Nb$_2$Sr$_4$O$_9$ [P6$_3$/m, #176], O 1s core electrons by DFT-HSE06 → VBM-referenced binding energy (BE) 526.26 eV
CuAlTe$_2$ (copper aluminum telluride) [I-42d, #122], Al 2p3/2 core electrons by DFT-HSE06 → VBM-referenced binding energy (BE) 73.60 eV
Ag2MgSnS4 [I-4], Ag 3d5/2 core level by DFT-HSE06 → VBM-referenced binding energy (BE) 364.69 eV
brannerite-type magnesium metavanadate, V 2p core electrons, reference: vanadium, in space group 229 by DFT-r2SCAN → VBM-referenced binding energy (BE) 514.53 eV, core-level shift 2.43 eV, initial-state CLS 0.62 eV, screening contribution to the core-level shift 1.81 eV